Mg3NF3 (Pm-3m) / r2SCAN / volume of the unit cell: 74.90 Å³ / number of atoms in the cell: 7
AgCuCdSnSe4 (I-4) / r²SCAN+rVV10 / volume of the unit cell: 412.6 Å³ / number of formula units Z: 2
CuAlP2Se6 (R3) / r²SCAN+rVV10 / volume of the unit cell (hexagonal axes, Z = 3): 692.1 Å³
MgBi2O6 (P42/mnm) / SevenNet-l3i5 (machine-learned potential) / volume of the unit cell (18 atoms): 241.4 Å³ / volume per atom: 13.41 Å³
Mg3Pd4In2 (P-3m1) / r2SCAN / volume of the unit cell: 152.9 Å³ / number of formula units Z: 1
Pb5Ti2O9 (Imm2) / r²SCAN+rVV10 / volume of the unit cell (32 atoms): 522.2 Å³ / volume per atom: 16.32 Å³
AlIn2Se3 (P1) / SevenNet-0+D3(BJ) (machine-learned potential) / volume of the unit cell: 337.1 Å³ / number of formula units Z: 2
MgMn3Au2Te12 (P21) / r2SCAN / volume of the unit cell: 1014 Å³ / number of atoms in the cell: 36
Ta3B4 (Immm) / PET-OMat-S (machine-learned potential) / volume of the unit cell (Z = 2): 145.9 Å³
Ga4AlBN6 (R3) / r2SCAN / volume of the unit cell (hexagonal axes): 365.9 Å³ / number of atoms in the cell: 36 / volume per atom: 10.16 Å³
NiCu2 (Immm) / PBEsol / volume of the unit cell (6 atoms): 65.33 Å³ / volume per atom: 10.89 Å³
Y4AuZn (P4/mmm) / vdW-DF-C09 / volume of the unit cell: 149.9 Å³ / number of formula units Z: 1
Ho2RhSi3 (P63/mmc) / r2SCAN / volume of the unit cell: 447.4 Å³ / number of atoms in the cell: 24 / volume per atom: 18.64 Å³
Ti2Cu3Ga (P4/mmm) / PBEsol / volume of the unit cell (Z = 1): 81.91 Å³
ZnCd3Se4 (Amm2) / HSE06 / volume of the unit cell (16 atoms): 462.0 Å³ / volume per atom: 28.88 Å³
ZrTiSSe3 (P1) / HSE06+D3(BJ) / volume of the unit cell (6 atoms): 129.5 Å³ / volume per atom: 21.58 Å³
SrPdSe (I41md) / PET-OMat-S (machine-learned potential) / volume of the unit cell: 291.3 Å³ / number of formula units Z: 4
Ca3SiTe (P-6m2) / PBEsol / volume of the unit cell: 145.8 Å³ / number of atoms in the cell: 5
Ta5Mo2 (I4/mmm) / PBEsol / volume of the unit cell: 236.2 Å³ / number of atoms in the cell: 14
orthorhombic TaNi3 / LDA / volume of the unit cell (8 atoms): 92.22 Å³
NbW3 (Immm) / SevenNet-0 (machine-learned potential) / volume of the unit cell (8 atoms): 132.9 Å³ / volume per atom: 16.62 Å³
Ir2Rh (I41/amd) / PET-MAD-S 1.6 (machine-learned potential) / volume of the unit cell (Z = 8): 338.1 Å³
CaZn4O5 (I4/mmm) / HSE06 / volume of the unit cell: 212.8 Å³ / number of atoms in the cell: 20 / volume per atom: 10.64 Å³
Ti3Cr3CN5 (P3m1) / MACE-MPA-0 (machine-learned potential) / volume of the unit cell (12 atoms): 110.4 Å³ / volume per atom: 9.201 Å³
Zn2AsBr (I-42d) / HSE06+D3 / volume of the unit cell (16 atoms): 388.2 Å³
TaTi3Si4 (Pmmm) / PET-OMAD-S (machine-learned potential) / volume of the unit cell: 116.5 Å³ / number of formula units Z: 1
CuS (P63mc) / PBEsol / volume of the unit cell: 133.8 Å³ / number of formula units Z: 4 / volume per atom: 16.72 Å³
Y3CuAg2Mg3 (Amm2) / r2SCAN / volume of the unit cell (Z = 2): 409.4 Å³
rutile GeO2 (P42/mnm) / HSE06+D3 / volume of the unit cell (Z = 2): 54.72 Å³ / volume per atom: 9.120 Å³
AgMgInBr6 (P312) / optB86b-vdW / volume of the unit cell (9 atoms): 254.6 Å³
akimotoite (MgSiO3) (R-3) / r²SCAN+rVV10 / volume of the unit cell (hexagonal axes, 30 atoms): 261.3 Å³
LiAgTeBr6 (R3) / HSE06+D3 / volume of the unit cell (hexagonal axes, 27 atoms): 799.1 Å³ / volume per atom: 29.60 Å³